{"compound": "NiBa2Te4O10Cl2", "space_group": "P-1", "system": "at 300 kelvin", "method": "r²SCAN+U", "a-axis lattice thermal conductivity of a single 100 nm grain [W m-1 K-1]": 1.5, "lattice thermal conductivity along the b axis within a single 100 nm grain [W m-1 K-1]": 1.1, "c-axis κph within one 100 nm crystallite [W m-1 K-1]": 1.7}
{"compound": "Mo2CoNi", "space_group": "Pmm2", "method": "LDA", "electronic density of states near the Fermi level (within about 0.4 eV) [states/eV per atom]": 0.893}
{"compound": "C4H9NO3", "space_group": "P2_12_12_1", "method": "r²SCAN+rVV10", "electron m* (∥ b) [m_e]": 12, "c-axis electron effective mass [m_e]": 20, "effective electron mass in the a direction [m_e]": 20}
{"compound": "La4Si2O7Se3", "space_group": "I4_1/amd", "system": "La vacancy (VLa), Wyckoff site 16h, x = 0, y = 0.01, z = 0.33", "method": "DD-RSH-CAM", "(3-/-) CTL above the VBM [eV]": 1.09, "(3-/-) CTL below the CBM [eV]": 2.80}
{"compound": "Be2Sn2P3Bi", "space_group": "C2", "method": "PET-OMAD-S (machine-learned potential)", "E_f [eV/atom]": -0.09}
{"compound": "In2AlAs3", "space_group": "I-4m2", "system": "Cr on In's site", "method": "r²SCAN+rVV10 with HSE06 band edges", "emission bandwidth at room temperature for hole capture by a center of charge -1 [eV]": 0.21}
{"compound": "ZrHfO4", "space_group": "Pc", "system": "complex of Sc at the Hf position and Mg at the Hf position (ScHf–MgHf), chemically ordered alloy", "method": "PBE0", "remark": "the host may rearrange around Mg_Hf–Sc_Hf(+1); the host may rearrange around Mg_Hf–Sc_Hf(0)", "(0/+) CTL above the VBM [eV]": 1.14}
{"compound": "LaCo2Ga9", "space_group": "P6/mmm", "method": "r2SCAN", "remark": "metallic, and in good metals electrons carry most of the heat", "K/μ": 2.37, "compressional wave velocity [km s⁻¹]": 4.57, "transverse speed of sound [km s⁻¹]": 2.38, "average sound speed v_avg [km s⁻¹]": 2.66, "ΘD [K]": 309, "κL,min [W m-1 K-1]": 0.79}
{"compound": "TaB2(10-11) [P6/mmm] contact on CdSe(0001)A [P6_3mc]", "method": "r²SCAN+rVV10 with HSE06 band edges", "remark": "this method failed a lab check: a barrier's change between two metals on one substrate", "electron Schottky barrier [eV]": 0.129, "hole Schottky barrier [eV]": 1.33}
{"compound": "NpFePbO6", "space_group": "P-31c", "method": "HSE06", "maximum absolute site-projected moment within Fe spheres [Bohr magnetons]": 4.01, "maximum absolute site-projected moment within O spheres [Bohr magnetons]": 0.11}
{"compound": "AlGa2Zr5", "space_group": "I4/mcm", "method": "r2SCAN", "aluminum 3p occupation number per atom": 2.5, "EF-referenced center of mass of the occupied Al 3p partial DOS [eV]": -1.70}
{"compound": "CrZn8", "space_group": "I4/mmm", "method": "PBEsol", "current-weighted electron mean free path at room temperature [nm]": 11, "conductivity spin polarization (σ_maj − σ_min)/(σ_maj + σ_min) [%]": 13}
{"compound": "Tl2CsSb2Cl9", "space_group": "P-3m1", "method": "r²SCAN+rVV10", "electron effective mass in the ab plane [m_e]": 0.93, "c-axis electron effective mass [m_e]": 0.55}
{"compound": "Al2PdIrNi2Ti2", "space_group": "P-4m2", "method": "r2SCAN", "cell volume per atom [Å3/atom]": 13.7}
{"compound": "MgSrBaSi2O7", "space_group": "P2_1", "system": "Al at the Si position (AlSi), crystallographic site 2a located at 0.46, 0.2, 0.88", "method": "HSE06", "(-/0) CTL above the VBM [eV]": 1.12, "(-/0) CTL below the CBM [eV]": 5.17}
{"compound": "AuPS4", "space_group": "P-1", "method": "rev-vdW-DF2", "density ρ [g/cm³]": 3.88, "E_hull (compound itself excluded from the hull) [meV atom⁻¹]": -20}